Calculated properties

Rh3PdSn4 in Pm by r²SCAN => shear modulus of elasticity 41.2 GPa, Young's modulus 111 GPa, Poisson's coefficient ν 0.35, mass density 9.79 g/cm^3, bulk modulus (K) 115 GPa, A^U 3.4
AlN, Be on the Al site next to a missing Al atom by PBE0 (remark: Be_Al–v_Al(+1) can rearrange into a lower defect; the host may rearrange around Be_Al–v_Al(+1); Be_Al–v_Al can rearrange into a lower defect; v_Al can rearrange into a lower defect) => binding energy Eb ((Be_Al-v_Al)• formed from Be_Al× + v_Al•, energy cost of separating the pair) 1.16 eV
Sr3Mg7Ge4 in C2/m by r²SCAN => single-crystal elastic constant C44 42.0 GPa, single-crystal elastic constant C55 30.1 GPa, single-crystal elastic constant C66 40.1 GPa, single-crystal elastic constant C15 -1.4 GPa, single-crystal elastic constant C25 -0.8 GPa, single-crystal elastic constant C35 2.3 GPa
Ti₅Rh₄Pt in P4/mmm by r²SCAN => density of states at the Fermi level with spin-orbit coupling 0.81 per eV per atom, cohesive energy per atom with spin-orbit coupling (SOC) 5.76 eV atom⁻¹
CsNa₂Cu₂Cl₆ in P-1 by r2SCAN+rVV10 => spontaneous magnetization 0.040 T, P(EF) -100 %
AgAs₂ in P2₁/c by HSE06 + SOC => σ/τ in the direction of maximum conductivity at zero doping and T = 600 K 0.0011 ×10¹⁸ per Ω m s, σ/τ in the direction of maximum conductivity at zero doping and T = 900 K 0.056 ×10¹⁸ per Ω m s, σ/τ (no doping, second principal direction, T = 600 K) 0.00071 ×10¹⁸ per Ω m s, σ/τ (no doping, second principal direction, T = 900 K) 0.033 ×10¹⁸ per Ω m s, σ3/τ (undoped, 600 K) 0.00062 ×10¹⁸ per Ω m s, σ3/τ (undoped, 900 K) 0.028 ×10¹⁸ per Ω m s
VRuO₄ in Cmmm by GGA-PBEsol => bulk modulus 273 GPa
Co₃PtO in R-3m by r²SCAN => formation energy per atom -0.19 eV atom⁻¹
rhombohedral ScCuO₂, +1.5% biaxial strain in (11-20), no Poisson relaxation by HSE => lowest q = 0 optical phonon frequency ν_opt (minus sign if imaginary) 139.1 1/cm
HfN in P-62m, +3% biaxial strain in (0001), no Poisson relaxation by MS2 => near-Fermi-level density of states (DOS, window half-width ≈ 0.2 eV) 0.649 states/eV per atom
Ag3TaF8 in C222 by r2SCAN+rVV10 => n(Ag 4d) per atom summed over filled states 9.9, VBM-referenced center of mass of the occupied Ag 4d partial DOS -1.49 eV, n(Ta 5d) per atom summed over filled states 2.0, VBM-referenced center of mass of the occupied Ta 5d partial DOS -6.27 eV, n(F 2p) per atom summed over filled states 5.6, VBM-referenced center of mass of the occupied F 2p partial DOS -4.46 eV
Sr₂Ni₃PtSb₄ in P-4m2 by r²SCAN => interband contribution to ε2 at 3 eV 8.2, interband contribution to ε2 at 5 eV 8.0
RbHfF₅ in P2₁/c by r2SCAN+rVV10 => mass density 5.83 g/cm^3, energy above the convex hull of competing phases -22 meV atom⁻¹, cohesive energy of the solid 5.61 eV atom⁻¹
Rb₂PBr₅ in I4mm by r2SCAN+rVV10 shifted to the HSE06 gap => refractive index extrapolated to infinite wavelength 2.00, clamped-ion dielectric permittivity ε(∞) 3.98, real refractive index (589 nm) 2.11, long-wavelength Δn 0.270, Δn(589 nm) 0.365, V-number 10
TaNb₆Pd in Pm-3 by r²SCAN => interband contribution to ε2 at 0.5 eV 148, interband contribution to ε2 at 0.75 eV 86, interband contribution to ε2 at 1 eV 78, interband contribution to ε2 at 1.25 eV 46, interband contribution to ε2 at 1.5 eV 36, interband contribution to ε2 at 2 eV 32
Al4TiO8 in C2/m by r²SCAN => maximum directional lattice thermal conductivity at 300 K from the Boltzmann transport equation with r2SCAN 30.54 W/m·K
C13H13AgN2O2S in P-1 by r2SCAN+rVV10 => single-crystal elastic constant C11 18.7 GPa, single-crystal elastic constant C12 8.6 GPa, single-crystal elastic constant C13 12.4 GPa, single-crystal elastic constant C22 33.0 GPa, single-crystal elastic constant C23 10.6 GPa, single-crystal elastic constant C33 28.3 GPa
CaRu₂Al₉ in P6/mmm by r²SCAN => interband contribution to ε2 at 0.5 eV 17, interband contribution to ε2 at 0.75 eV 10, interband contribution to ε2 at 1 eV 15, interband contribution to ε2 at 1.25 eV 28, interband contribution to ε2 at 1.5 eV 18, interband contribution to ε2 at 2 eV 30
Ag₆SiO₄(SO₄) in I4₁/amd, p-type conduction by r2SCAN + SOC (remark: The undoped crystal's own electrons and holes change the coefficient by 10 μV/K or more up to 10¹⁹ per cm³ at 300 K, up to 10²⁰ at 600 K and up to 10²⁰ at 900 K, and the second set's often at heavier doping and lower temperature too. Those values, of which some even have their sign reversed, hang on the gap, and on giving electrons and holes the same relaxation time. r2SCAN usually makes a gap too narrow. HSE06 gives these bands a gap of 0.90 eV) => thermoelectric power at 600 K and a carrier density of 1e+18 cm⁻³ -72 uV/K, thermoelectric power at 600 K and a carrier density of 1e+19 cm⁻³ -40 uV/K, thermoelectric power at 600 K and a carrier density of 1e+20 cm⁻³ 150 uV/K, thermoelectric power at 600 K and a carrier density of 1e+21 cm⁻³ 56 uV/K
Tl₂Ca(CO₃)₂ in R-3m by HSE => theoretical lowest direct bandgap 4.93 eV, bandgap calculated with spin–orbit coupling (SOC) 4.70 eV, theoretical SOC-corrected minimum direct gap 4.70 eV
Y5ZnIn4 in P4/mmm by r²SCAN => mean atoms-in-molecules (AIM) basin volume for Y 18.4 Å3, mean atoms-in-molecules (AIM) basin volume for Zn 26.9 Å3, mean atoms-in-molecules (AIM) basin volume for In 34.4 Å3
polar orthorhombic ZrO₂, N on the O site, 4a position with (x, y, z) = (0.13, 0.43, 0.36) by HSE (remark: further charges may be stable) => (3+/2+) charge transition level above the VBM 1.73 eV, (3+/2+) charge transition level below the CBM 3.78 eV, (2+/1+) charge transition level above the VBM 1.79 eV, (2+/1+) charge transition level below the CBM 3.72 eV, (1+/0) charge transition level above the VBM 1.98 eV, (1+/0) charge transition level below the CBM 3.52 eV
Mn2FeTa6O18 in C2/m by r2SCAN+U => volume 11.8 Å³/atom
W₄Nb₇Mo in I4/mmm by GGA-PBEsol => lowest q = 0 optical phonon frequency ν_opt (minus sign if imaginary) 70.95 1/cm
LaO₂ in P-1 by r²SCAN => mean onsite force constant of the lanthanum atoms 195 N/m, mean onsite force constant of the oxygen atoms 162 N/m
KGeVCl₆ in C2, +−+− spin arrangement by GGA-PBEsol => mean NN distance 2.475 Å
C₁₆H₁₂K₂O₆ in P2₁/c, N on the O site, 4e (0.42, 0.24, 0.42), μi from equilibrium with the host's decomposition phases by r2SCAN+rVV10 with HSE06 band edges => energy of formation for net charge 0 with the electron chemical potential at the VBM 1.18 eV, energy of formation for net charge -1 with the electron chemical potential at the VBM 3.84 eV
Ga₂TeS₄ in I4/m by HSE => theoretical energy gap 2.59 eV
BaCo10As6 in Pnma by r²SCAN => Fermi-level DOS projected onto Ba 5d orbitals (per eV per Ba atom) 0.20, Fermi-level DOS projected onto Co 3d orbitals (per eV per Co atom) 0.55, Fermi-level DOS projected onto As 4s orbitals (per eV per As atom) 0.022, Fermi-level DOS projected onto As 4p orbitals (per eV per As atom) 0.23
NbCoCuAl in F-43m by r²SCAN => σ_abs/V for a small spherical nanoparticle in water at λ = 400–700 nm 12 μm²/μm³, σ_abs/V for a small spherical nanoparticle in water at λ = 700–1350 nm 3.3 μm²/μm³
Sc₂PdPt₉ in P4/mmm by r²SCAN => reflectivity for light of wavelength 450 nm 58 %, reflectivity for light of wavelength 550 nm 61 %, reflectivity for light of wavelength 633 nm 57 %, reflectivity for light of wavelength 650 nm 58 %
CaBi₂O₆ in P-31m, lattice parameters set to SrBi₂O₆ values by r²SCAN => theoretical min. direct gap 1.780 eV